Calculations on Rb2La2PaSe6 (space group C2/m) with r2SCAN+rVV10 yield a calculated E_gap of 0.85 eV. With r2SCAN+rVV10, we obtain for Sr2GaBi4 (space group I4/mmm) an unscreened plasma energy of the conduction electrons of 6.09 eV, a lowest bare plasma energy over all polarisations of 2.49 eV, an energy of the lowest plasmon mode of 11.52 eV, a Q_LSP (−ε′/ε″) at 633 nm of 0.97, a solar absorptivity of the opaque material of 27 % and a luminous transmittance of a 10 nm thick film of 32 %. With r2SCAN, we obtain for BaGd2O4 (space group Pnma) an elastic constant C44 of 57.6 GPa, an elastic constant C55 of 54.8 GPa and an elastic constant C66 of 51.5 GPa. With r2SCAN+rVV10, we obtain for BaAl2S4 (barium thioaluminate) (space group I422) an electron DOS effective mass of 0.68 mₑ, a 300 K effective density of conduction-band states N_C of 1.4e+19 per cm³, an energy separation between the two lowest conduction bands of 0.87 eV, a hole mass of 2.0 mₑ, an effective hole mass for density of states calculations of 3.1 mₑ and a hole effective density of states (Nv) at 300 K of 1.4e+20 per cm³. With HSE12s, we obtain for a neutral Ga vacancy (14-fold site) in RuRh2Ga3 (space group P4/mmm) (24-atom supercell) a DOS near E_F (about ±0.4 eV) of 0.308 states/eV per atom. With r2SCAN, we obtain for Rb3Na2HgF9 (space group P-3m1) a resistivity–mean free path product along the worst axis of 223 ×10⁻¹⁶ Ω m² and a current spin polarization of -100 %. With LDA, we obtain for InGa3Te3Se (space group P3m1) (+1.5% isotropic strain within the (0001) plane) an E_strain of 3.515 meV/atom and a mean in-plane stress (negative in compression) of 1.288 GPa. With r2SCAN, we obtain for TeO3 (tellurium trioxide) (space group Pnna) an electric field gradient V_zz at Te of -8.52 ×10²¹ V/m² and an electric field gradient asymmetry η at the tellurium nucleus of 0.23. Calculations on Lu2AsO2 (space group I4/mmm) with PBEsol yield a DOS near E_F (about ±0.2 eV) of 0.144 states/eV per atom, a Voigt–Reuss–Hill shear modulus of 31.95 GPa, an E_VRH of 85.31 GPa, an elastic stiffness c11 of 161.1 GPa, an elastic stiffness c12 of 86.27 GPa and an elastic stiffness c13 of 34.64 GPa. Calculations on Im-3m Na(100) on Pm-3m TiRe(100) with r2SCAN+rVV10 yield an ideal work of separation (W_sep) of 1.78 J m⁻², a d_min (film–substrate) of 3.02 Å and a contact potential V_c of -2.13 eV. With PET-OMat-S (machine-learned potential), we obtain for Pt7Ag (space group Fm-3m) a lowest zone-center optical phonon frequency (negative if imaginary) of 80.36 1/cm. Calculations on La6Ru2RhAu (space group R3) with r2SCAN yield a shear modulus μ of 14.1 GPa, a modulus of elasticity of 37.6 GPa, a transverse contraction ratio of 0.33, a crystallographic density D_x of 7.34 g/cm^3 and a bulk modulus of elasticity of 36.9 GPa.